DFT results

compound; symmetry; theory; remark; K0 [GPa]
ZrOS; P213; r2SCAN+rVV10; -; 147
Au3Cd2; I4/mmm; GGA-PBEsol; doubtful: it relaxed to a cell whose proportions differ from the given one's by over 8%; 127
AuMg₁₁Ba; C2/m; r²SCAN; -; 39
Zn₃NiMg₄; P4/mmm; r²SCAN; -; 66
Sn3SbF9; Pbcm; r²SCAN; -; 17
NiIrLaCa; Amm2; PET-OMat-S (machine-learned potential); -; 53
AgSr₈; I4/mmm; r²SCAN; -; 12
Co₃Fe; Imma; r²SCAN; -; 203
Ir₅CrTi₆; Cmmm; r²SCAN; -; 235
BaAg2BiAs; P4/nmm; r²SCAN; -; 56
Cr₃Ti₄P₆O₂₄; P-1; r2SCAN+U; -; 124
MoO₂Cl₂·H₂O; Pmn2₁; r2SCAN+rVV10; -; 25
HfTiN; C2/m; r²SCAN; -; 182
CrOF; P21/c; r2SCAN+U; -; 164
ZrGe₂O₆; P4₂/mnm; r²SCAN; -; 232
Ni₃Ru₄Cu; P2/m; GGA-PBEsol; -; 268
Pt₄Ta₃; I4/mmm; r²SCAN; -; 258
GaCu₃Te₄; I-42m; r2SCAN+rVV10; -; 62
Ti2Cu3Ni; Cmmm; r²SCAN; -; 148
C₁₄H₈ClCuN₅O₄; Cc; r2SCAN+rVV10; -; 17
TaNb2TiCo8; P3m1; MACE-MPA-0 (machine-learned potential); -; 202
AlTa; P-6m2; PET-OMAD-S (machine-learned potential); -; 162
Al₃CdLiSb₄; P-42m; r2SCAN+rVV10; -; 53
Ca2Ho3Se6; C2/m; r2SCAN+rVV10; -; 56